Computed values

[r2SCAN+rVV10] GeTeSe in P1: vibrational entropy (50 K) = 25.2 J/(mol K), vibrational entropy (100 K) = 55.2 J/(mol K), vibrational entropy (200 K) = 97.8 J/(mol K), vibrational entropy (298 K) = 125.7 J/(mol K), vibrational entropy (600 K) = 176.4 J/(mol K), vibrational entropy (1000 K) = 214.5 J/(mol K)
[DFT-r2SCAN] orthorhombic KCuO2 in Cmcm: vibrational entropy (50 K) = 9.6 J/(mol K), vibrational entropy (100 K) = 30.4 J/(mol K), vibrational entropy (200 K) = 67.2 J/(mol K), vibrational entropy (298 K) = 96.4 J/(mol K), vibrational entropy (600 K) = 157.2 J/(mol K), vibrational entropy (1000 K) = 206.0 J/(mol K)
[r2SCAN+U] rhombohedral NiF3 in R-3: vibrational entropy (50 K) = 3.6 J/(mol K), vibrational entropy (100 K) = 17.2 J/(mol K), vibrational entropy (200 K) = 49.6 J/(mol K), vibrational entropy (298 K) = 78.4 J/(mol K), vibrational entropy (600 K) = 139.2 J/(mol K), vibrational entropy (1000 K) = 188.4 J/(mol K)
[r2SCAN+U+rVV10] Cs3Fe2Br9 in P63/mmc: vibrational entropy (50 K) = 147 J/(mol K), vibrational entropy (100 K) = 319 J/(mol K), vibrational entropy (200 K) = 535 J/(mol K), vibrational entropy (298 K) = 669 J/(mol K), vibrational entropy (600 K) = 910 J/(mol K), vibrational entropy (1000 K) = 1088 J/(mol K)
[DFT-r2SCAN] orthorhombic Na2PtO2 in Immm: vibrational entropy (50 K) = 9.5 J/(mol K), vibrational entropy (100 K) = 33.0 J/(mol K), vibrational entropy (200 K) = 81.0 J/(mol K), vibrational entropy (298 K) = 119.0 J/(mol K), vibrational entropy (600 K) = 197.5 J/(mol K), vibrational entropy (1000 K) = 259.0 J/(mol K)
[DFT-r2SCAN] tetragonal CuAlSiSe4 in I-4: vibrational entropy (50 K) = 28.7 J/(mol K), vibrational entropy (100 K) = 81.2 J/(mol K), vibrational entropy (200 K) = 166.6 J/(mol K), vibrational entropy (298 K) = 226.8 J/(mol K), vibrational entropy (600 K) = 342.3 J/(mol K), vibrational entropy (1000 K) = 429.8 J/(mol K)
[DFT-r2SCAN] cubic PtIn6Ge2O9 in Fm-3m: vibrational entropy (50 K) = 40 J/(mol K), vibrational entropy (100 K) = 133 J/(mol K), vibrational entropy (200 K) = 310 J/(mol K), vibrational entropy (298 K) = 445 J/(mol K), vibrational entropy (600 K) = 724 J/(mol K), vibrational entropy (1000 K) = 945 J/(mol K)
[DFT-r2SCAN] B11 TiAu: vibrational entropy (50 K) = 9.0 J/(mol K), vibrational entropy (100 K) = 25.8 J/(mol K), vibrational entropy (200 K) = 52.6 J/(mol K), vibrational entropy (298 K) = 70.6 J/(mol K), vibrational entropy (600 K) = 104.4 J/(mol K), vibrational entropy (1000 K) = 129.6 J/(mol K)
[DFT-r2SCAN] monoclinic Al4GeO8 in C2/m: vibrational entropy (50 K) = 3 J/(mol K), vibrational entropy (100 K) = 20 J/(mol K), vibrational entropy (200 K) = 83 J/(mol K), vibrational entropy (298 K) = 153 J/(mol K), vibrational entropy (600 K) = 330 J/(mol K), vibrational entropy (1000 K) = 482 J/(mol K)
[DFT-r2SCAN] Zr3GaO in Cmcm: vibrational entropy (50 K) = 8.5 J/(mol K), vibrational entropy (100 K) = 38.5 J/(mol K), vibrational entropy (200 K) = 97.5 J/(mol K), vibrational entropy (298 K) = 140.5 J/(mol K), vibrational entropy (600 K) = 223.0 J/(mol K), vibrational entropy (1000 K) = 285.5 J/(mol K)
[DFT-r2SCAN] hexagonal LiSrPO4 in P6_1: vibrational entropy (50 K) = 9.1 J/(mol K), vibrational entropy (100 K) = 34.3 J/(mol K), vibrational entropy (200 K) = 84.0 J/(mol K), vibrational entropy (298 K) = 126.0 J/(mol K), vibrational entropy (600 K) = 221.9 J/(mol K), vibrational entropy (1000 K) = 303.8 J/(mol K)
[DFT-r2SCAN] Ca2OsH6 in Fm-3m: vibrational entropy (50 K) = 8.1 J/(mol K), vibrational entropy (100 K) = 32.4 J/(mol K), vibrational entropy (200 K) = 77.4 J/(mol K), vibrational entropy (298 K) = 115.2 J/(mol K), vibrational entropy (600 K) = 210.6 J/(mol K), vibrational entropy (1000 K) = 302.4 J/(mol K)
[DFT-r2SCAN] Ca3Ir4Si4 in I-43m: vibrational entropy (50 K) = 33 J/(mol K), vibrational entropy (100 K) = 108 J/(mol K), vibrational entropy (200 K) = 238 J/(mol K), vibrational entropy (298 K) = 331 J/(mol K), vibrational entropy (600 K) = 513 J/(mol K), vibrational entropy (1000 K) = 650 J/(mol K)
[r2SCAN+U] tetragonal CoMnAlO4 in P4_122: vibrational entropy (50 K) = 2.8 J/(mol K), vibrational entropy (100 K) = 18.2 J/(mol K), vibrational entropy (200 K) = 63.0 J/(mol K), vibrational entropy (298 K) = 107.1 J/(mol K), vibrational entropy (600 K) = 209.3 J/(mol K), vibrational entropy (1000 K) = 293.3 J/(mol K)
[DFT-r2SCAN] rhombohedral LaRh(BO3)2 in R-3: vibrational entropy (50 K) = 13 J/(mol K), vibrational entropy (100 K) = 45 J/(mol K), vibrational entropy (200 K) = 110 J/(mol K), vibrational entropy (298 K) = 166 J/(mol K), vibrational entropy (600 K) = 296 J/(mol K), vibrational entropy (1000 K) = 411 J/(mol K)
[DFT-r2SCAN] cubic Hg3OCl4 in P2_13: vibrational entropy (50 K) = 79.2 J/(mol K), vibrational entropy (100 K) = 164.0 J/(mol K), vibrational entropy (200 K) = 273.6 J/(mol K), vibrational entropy (298 K) = 344.8 J/(mol K), vibrational entropy (600 K) = 478.4 J/(mol K), vibrational entropy (1000 K) = 579.2 J/(mol K)
[r2SCAN+rVV10] GdPdBi in F-43m: vibrational entropy (50 K) = 19.8 J/(mol K), vibrational entropy (100 K) = 54.9 J/(mol K), vibrational entropy (200 K) = 101.4 J/(mol K), vibrational entropy (298 K) = 130.2 J/(mol K), vibrational entropy (600 K) = 181.8 J/(mol K), vibrational entropy (1000 K) = 219.9 J/(mol K)
[DFT-r2SCAN] monoclinic RbHSO4 in P2_1/c: vibrational entropy (50 K) = 28.0 J/(mol K), vibrational entropy (100 K) = 65.8 J/(mol K), vibrational entropy (200 K) = 117.6 J/(mol K), vibrational entropy (298 K) = 156.8 J/(mol K), vibrational entropy (600 K) = 243.6 J/(mol K), vibrational entropy (1000 K) = 319.9 J/(mol K)
[r2SCAN+rVV10] monoclinic CaHPO3·H2O in P2_1/c: vibrational entropy (50 K) = 8.1 J/(mol K), vibrational entropy (100 K) = 32.4 J/(mol K), vibrational entropy (200 K) = 84.6 J/(mol K), vibrational entropy (298 K) = 128.7 J/(mol K), vibrational entropy (600 K) = 231.3 J/(mol K), vibrational entropy (1000 K) = 323.1 J/(mol K)
[r2SCAN+rVV10] monoclinic GeBr2F10 in P2_1/c: vibrational entropy (50 K) = 47 J/(mol K), vibrational entropy (100 K) = 120 J/(mol K), vibrational entropy (200 K) = 247 J/(mol K), vibrational entropy (298 K) = 344 J/(mol K), vibrational entropy (600 K) = 547 J/(mol K), vibrational entropy (1000 K) = 706 J/(mol K)
[r2SCAN+rVV10] monoclinic LaAgSnSe3 in P2_1/m: vibrational entropy (50 K) = 47.4 J/(mol K), vibrational entropy (100 K) = 117.6 J/(mol K), vibrational entropy (200 K) = 210.6 J/(mol K), vibrational entropy (298 K) = 268.2 J/(mol K), vibrational entropy (600 K) = 371.4 J/(mol K), vibrational entropy (1000 K) = 447.6 J/(mol K)
[r2SCAN+rVV10] monoclinic Ba5SrTe6 in C2/m: vibrational entropy (50 K) = 119 J/(mol K), vibrational entropy (100 K) = 278 J/(mol K), vibrational entropy (200 K) = 472 J/(mol K), vibrational entropy (298 K) = 589 J/(mol K), vibrational entropy (600 K) = 797 J/(mol K), vibrational entropy (1000 K) = 949 J/(mol K)
[DFT-r2SCAN] NbCoGe in Pnma: vibrational entropy (50 K) = 4.8 J/(mol K), vibrational entropy (100 K) = 21.9 J/(mol K), vibrational entropy (200 K) = 57.3 J/(mol K), vibrational entropy (298 K) = 83.4 J/(mol K), vibrational entropy (600 K) = 133.2 J/(mol K), vibrational entropy (1000 K) = 171.0 J/(mol K)
[DFT-r2SCAN] cubic Mg2FeH6 in Fm-3m: vibrational entropy (50 K) = 2.7 J/(mol K), vibrational entropy (100 K) = 17.1 J/(mol K), vibrational entropy (200 K) = 56.7 J/(mol K), vibrational entropy (298 K) = 93.6 J/(mol K), vibrational entropy (600 K) = 184.5 J/(mol K), vibrational entropy (1000 K) = 274.5 J/(mol K)
[DFT-r2SCAN] monoclinic KSH in P2_1/m: vibrational entropy (50 K) = 12.9 J/(mol K), vibrational entropy (100 K) = 36.3 J/(mol K), vibrational entropy (200 K) = 71.1 J/(mol K), vibrational entropy (298 K) = 94.8 J/(mol K), vibrational entropy (600 K) = 139.5 J/(mol K), vibrational entropy (1000 K) = 173.7 J/(mol K)
[DFT-r2SCAN] Sc4TiN5 in I4/mmm: vibrational entropy (50 K) = 2 J/(mol K), vibrational entropy (100 K) = 20 J/(mol K), vibrational entropy (200 K) = 84 J/(mol K), vibrational entropy (298 K) = 149 J/(mol K), vibrational entropy (600 K) = 297 J/(mol K), vibrational entropy (1000 K) = 419 J/(mol K)
[r2SCAN+U] orthorhombic ZnMn3F8 in C222: vibrational entropy (50 K) = 29 J/(mol K), vibrational entropy (100 K) = 90 J/(mol K), vibrational entropy (200 K) = 216 J/(mol K), vibrational entropy (298 K) = 314 J/(mol K), vibrational entropy (600 K) = 509 J/(mol K), vibrational entropy (1000 K) = 658 J/(mol K)
[DFT-r2SCAN] monoclinic Cr2ZrS4 in C2/m: vibrational entropy (50 K) = 9.8 J/(mol K), vibrational entropy (100 K) = 46.2 J/(mol K), vibrational entropy (200 K) = 125.3 J/(mol K), vibrational entropy (298 K) = 184.8 J/(mol K), vibrational entropy (600 K) = 300.3 J/(mol K), vibrational entropy (1000 K) = 388.5 J/(mol K)
[r2SCAN+rVV10] TlPb2Cl5 in P21/c: vibrational entropy (50 K) = 80.8 J/(mol K), vibrational entropy (100 K) = 174.4 J/(mol K), vibrational entropy (200 K) = 296.8 J/(mol K), vibrational entropy (298 K) = 372.8 J/(mol K), vibrational entropy (600 K) = 510.4 J/(mol K), vibrational entropy (1000 K) = 612.0 J/(mol K)
[r2SCAN+rVV10] orthorhombic Ag2SnSeS2 in Cmc2_1: vibrational entropy (50 K) = 62.4 J/(mol K), vibrational entropy (100 K) = 119.4 J/(mol K), vibrational entropy (200 K) = 201.6 J/(mol K), vibrational entropy (298 K) = 256.2 J/(mol K), vibrational entropy (600 K) = 357.0 J/(mol K), vibrational entropy (1000 K) = 432.6 J/(mol K)
[DFT-r2SCAN] dolomite-type SrMg(CO3)2: vibrational entropy (50 K) = 15 J/(mol K), vibrational entropy (100 K) = 51 J/(mol K), vibrational entropy (200 K) = 121 J/(mol K), vibrational entropy (298 K) = 177 J/(mol K), vibrational entropy (600 K) = 304 J/(mol K), vibrational entropy (1000 K) = 416 J/(mol K)
[DFT-r2SCAN] rhabdophane-type LaPO4: vibrational entropy (50 K) = 9.0 J/(mol K), vibrational entropy (100 K) = 32.4 J/(mol K), vibrational entropy (200 K) = 78.0 J/(mol K), vibrational entropy (298 K) = 114.6 J/(mol K), vibrational entropy (600 K) = 196.8 J/(mol K), vibrational entropy (1000 K) = 266.4 J/(mol K); vs observed: LaPO4 (monazite, P21/c): standard entropy 108.7 J/(mol K) (298 K)